DFT results

NaB3H8 (space group Pmn21) by r²SCAN → refractive index for polarisation parallel to the a-axis 1.683, refractive index nb (E ∥ b) 1.651, n (E ∥ c) 1.614
C16H20NiO10 (space group P-1) by r2SCAN+rVV10 → mean Ni spin moment together with the spin it induces in its surroundings 2 μB
Cd3Ag2P10 (space group R3m), Cd vacancy by r2SCAN with HSE06 band edges (remark: further charges may be stable) → zero-phonon line for hole capture in charge state -2 0.84 eV, relaxation energy for hole capture in charge state -2 0.15 eV, mean phonon energy of the q → q + 1 hole-capture transition with q = -2 19 meV, lower bound on the electron–phonon coupling strength (Huang–Rhys S) for hole capture at defect charge -2 7.7, ΔEb (classical, nonradiative hole capture, q = -2) 0.83 eV, emission peak energy for radiative hole capture in charge state -2 0.70 eV
CuGa5O8 (space group F-43m) by HSE06 → theoretical direct gap Eg^dir 0.39 eV, theoretical E_gap with SO coupling 0.28 eV, theoretical direct band gap with SOC 0.30 eV
HgCdMg4S6 (space group P1) by GW (G0W0@r2SCAN) → theoretical electronic band gap 3.61 eV
MgInSi (space group P-1) by r²SCAN → density ρ 4.19 g/cm³, ΔE vs. competing phases 61 meV per atom, cohesive energy 2.97 eV atom⁻¹, DOS(EF) 0.28 per eV per atom
Ga3AsTeSe2 (space group Cm) by HSE06 + SOC → electrical conductivity per relaxation time σ/τ of the undoped material at 600 K 0.00084 ×10¹⁸ per Ω m s, electrical conductivity per relaxation time σ/τ of the undoped material at 900 K 0.024 ×10¹⁸ per Ω m s
Hf5Zr3 (space group Pmm2) by r²SCAN → unscreened free-carrier plasma energy ħω_p 3.84 eV, smallest eigenvalue of the unscreened plasma frequency tensor 3.48 eV, lowest plasmon frequency 9.14 eV, percentage of solar radiation absorbed by an opaque slab 40 %, T_vis of a 10 nm film 16 %, hyperbolic bandwidth 0.00 eV